Computed values

At the SevenNet-0 (machine-learned potential) level, ReSrF$_6$ [No. 166] shows an elastic tensor component C$_{11}$ of 60.52 GPa, an elastic tensor component C$_{12}$ of 85.35 GPa, an elastic tensor component C$_{13}$ of 41.17 GPa, an elastic tensor component C$_{33}$ of 85.28 GPa and an elastic tensor component C$_{44}$ of 2.45 GPa.
At the r2SCAN+rVV10 with HSE06 band edges level, Se vacancy in antifluorite Na2Se [Fm-3m] (remark: further charges may be stable) shows a charge-state transition level (2+/+) referenced to the VBM of 1.25 eV, a charge-state transition level (2+/+) under the CBM of 1.79 eV, a charge-state transition level (+/0) referenced to the VBM of 2.32 eV and a charge-state transition level (+/0) under the CBM of 0.73 eV.
At the r2SCAN level, Bi$_2$Ba$_2$O$_7$ [No. 74] shows a computed min. direct gap (incl. SOC) of 0.91 eV.
According to r2SCAN, Ni$_3$La$_3$Si$_2$ [No. 62] has an electronic DOS at the Fermi energy of 0.60 per eV per atom.
According to r2SCAN, InAu$_8$Ca$_3$ [No. 160] has an imaginary dielectric function ε$_2$ (interband only) at 0.5 eV of 141, an imaginary dielectric function ε$_2$ (interband only) at 0.75 eV of 70, an imaginary dielectric function ε$_2$ (interband only) at 1 eV of 41, an imaginary dielectric function ε$_2$ (interband only) at 1.25 eV of 30, an imaginary dielectric function ε$_2$ (interband only) at 1.5 eV of 18 and an imaginary dielectric function ε$_2$ (interband only) at 2 eV of 9.6.
According to PBEsol, TlTe (thallium monotelluride) [No. 140] (on the lattice of TlSe) has a lowest optical-branch frequency at the BZ center (negative for an imaginary mode) of 21.59 cm⁻¹.
At the r2SCAN level, Co$_2$Zr$_5$Ge [No. 140] shows a computed band-gap energy of 0.00 eV.
At the r2SCAN+rVV10 level, BaBiS2F [Pmn21] shows a crystal density of 5.71 g/cm3, an energy relative to competing phases of 16 meV atom⁻¹ and a cohesive energy per atom of 4.37 eV/atom.